Simulation summary

With a learned potential, harmonic, on a structure that the potential relaxed and DFT didn't, we obtain for La₃SbSe₃ in C2 an upper edge divided by lower edge of the lowest-frequency gap in the phonon spectrum computed with a machine-learning force field (1 without a gap) of 1, a zero-point energy from a machine-learned potential of 22.5 meV atom⁻¹ and a S_vib (298 K, MLIP) of 280.7 J/(mol K).
With PET-OMAD-S (machine-learned potential), we obtain for chalcopyrite lithium aluminum ditelluride (LiAlTe2) a minimum optical phonon frequency ω_min at the Γ point (imaginary modes negative) of 44.17 1/cm, an αV/3 (300 K) of 12.71 ppm/K, a Grüneisen parameter at 300 K of 0.859, an isobaric heat capacity Cp at T = 300 K of 91.76 J/(mol K) and a third-law entropy at 298.15 K of 142.84 J/(mol K).
Calculations on Ba3SrSn3Si in Amm2 with r2SCAN, harmonic, at constant volume yield a constant-volume heat capacity at 298 K (r2SCAN, harmonic approximation) of 195.2 J/(mol K).
Calculations on SrLa2ON2 in Immm with a learned potential, harmonic, at constant volume, on a structure that the potential relaxed and DFT didn't yield a lattice specific heat Cv at 298 K (harmonic phonons, ML potential) of 133.8 J/(mol K).